When Ge on Sb's site in half-Heusler TiCoSb (F-43m) is calculated with r2SCAN with HSE06 band edges, the (−/0) defect level above the top of the valence band is 0.03 eV and the (−/0) defect level below the bottom of the conduction band is 1.38 eV.
When rhombohedral scandium gallium aluminum nitride (ScGa₂AlN₄) (R-3m) is calculated with PET-MAD-S 1.6 (machine-learned potential), the elastic constant C44 is 110.5 GPa, the Poisson's ratio (Voigt–Reuss–Hill average) is 0.266, the isotropic aggregate VP is 8.633 km s⁻¹, the aggregate shear-wave velocity VS is 4.874 km s⁻¹ and the Debye temperature derived from elastic moduli is 760.2 K.
When ZrS2 (R-3m) is calculated with r2SCAN+rVV10, the in-plane (ab) hole effective mass is 2.0 m0 and the hole effective mass along the c axis is 0.43 m0.
We ran r2SCAN on cubic SrNiZn₃ intermetallic (Pm-3m) and found that its mean atomic volume is 19.8 A^3/atom.
When TlSe-type thallium indium telluride is calculated with vdW-DF2, the theoretical minimum direct energy gap is 0.90 eV.
When a vacancy on the Te sublattice (V_Te) in tetragonal CdSiTe₃ (P4₂/mnm) is calculated with the study of a defect in DD-RSH-CAM (with r2SCAN+rVV10's lattice and size correction), the donor level below the CBM (DD-RSH-CAM) is 2.03 eV, the defect acceptor ionization energy EA − EV from DD-RSH-CAM is 1.93 eV and the depth of the deepest anion vacancy level from the nearest band edge (DD-RSH-CAM) is 0.25 eV.
We ran r2SCAN+rVV10 on monoclinic Sr₂GaGeAs (P2₁/m) and found that its interband contribution to ε2 at 0.5 eV is 0.02, its interband contribution to ε2 at 0.75 eV is 0.52, its interband contribution to ε2 at 1 eV is 8.6, its interband contribution to ε2 at 1.25 eV is 15, its interband contribution to ε2 at 1.5 eV is 13 and its interband contribution to ε2 at 2 eV is 9.7.
When hexagonal vanadium zinc gallium carbide (V₄ZnGaC₂) (P-6m2) is calculated with r2SCAN, the E_form is -0.51 eV/atom.
We ran r2SCAN on monoclinic GaAlB₂P₄ (Pm) and found that its mean atomic volume is 15.9 A^3/atom.
When tetragonal WFe₂Pt intermetallic (P4/mmm) is calculated with r2SCAN, the η of the EFG at W is 0.00, the main component Vzz of the EFG tensor at Fe is -2.40 ×10²¹ V/m² and the η of the EFG at Fe is 0.49.
When orthorhombic calcium silver antimonide (CaAgSb) (Pnma) (ε_biax = +1% in the (001) plane) is calculated with r2SCAN, the median of the energy distribution of optical transitions is 2.912 eV, the strain energy is 1.235 meV atom⁻¹ and the mean biaxial stress (tension positive) is 0.800 GPa.
We ran r2SCAN on the (001) face of monoclinic tungsten gallium aluminum germanide (W₃GaAl₃Ge₂) (C2) (6.7 Å thick layer) and found that its mean nearest-neighbour (NN) spacing is 2.634 Å, its separation of the film's two opposite outermost atomic planes is 4.910 Å and its minimum interatomic distance is 2.563 Å.